With PBEsol+D3(BJ), we obtain for tetragonal KCaAs (P4/nmm) a unit cell volume of 184.0 Å³, a number of formula units Z of 2 and a volume per atom of 30.66 Å³.

Calculations on KPd6Se2 (R-3m) with r²SCAN yield a unit cell volume (hexagonal axes, Z = 3) of 617.5 Å³ and a volume per atom of 22.87 Å³.

Calculations on trigonal Au4ZnIn2Sn3 (P3m1) with r²SCAN yield a unit cell volume (Z = 1) of 226.6 Å³ and a volume per atom of 22.66 Å³.

Calculations on orthorhombic ordered In0.25Al0.75N (Pmn21) with r²SCAN yield a unit cell volume of 184.3 Å³ and a number of atoms in the cell of 16.